Simulation summary

Q: What does PBEsol give for intermetallic Fe2Pt4Ni3 in C2/m, No. 12?
A: The unit cell volume (Z = 2) is 231.2 Å³.

Task: estimate the r2SCAN result for the osmium lead antimonide Os4PbSb12 in Im-3, No. 204.
Answer: unit-cell volume 831.0 Å³ and number of formula units Z 2

Task: estimate the PBEsol result for Pt10GaSn in P-1.
Answer: unit cell volume 183.7 Å³, number of atoms in the cell 12 and volume per atom 15.31 Å³

Task: estimate the PET-OMat-S (machine-learned potential) result for intermetallic Ir2Co7Ni in P3m1, No. 156.
Answer: unit cell volume (10 atoms) 118.5 Å³

Task: estimate the PET-OMAD-S (machine-learned potential) result for rubidium-intercalated graphite (RbC8).
Answer: volume of the unit cell (Z = 8) 950.1 Å³ and volume per atom 13.20 Å³

Task: estimate the r2SCAN result for In3GaS2Te4 in P1, No. 1.
Answer: unit-cell volume (10 atoms) 332.3 Å³

Task: estimate the r2SCAN result for CaAuZn3 in I4mm.
Answer: cell volume 192.4 Å³, number of atoms in the cell 10 and volume per atom 19.24 Å³

Q: What does rev-vdW-DF2 give for La4ON2 in R-3m, No. 166?
A: The unit cell volume (hexagonal axes) is 438.1 Å³, the number of atoms in the cell is 21 and the volume per atom is 20.86 Å³.

Task: estimate the optB86b-vdW result for ErSi2 in P6/mmm.
Answer: unit cell volume 55.44 Å³ and number of atoms in the cell 3

Task: estimate the mBEEF result for the barium iron nitride BaFeN3 in Pmc2_1, No. 26.
Answer: cell volume V (Z = 2) 176.6 Å³

Q: What does PET-MAD-S 1.6 (machine-learned potential) give for copper gallium diselenide in P4/mmm, No. 123?
A: The volume of the unit cell is 72.88 Å³ and the number of formula units Z is 1.

Q: What does r2SCAN give for AlSbAs2 in Cm, No. 8?
A: The volume of the conventional unit cell (Z = 2) is 180.6 Å³.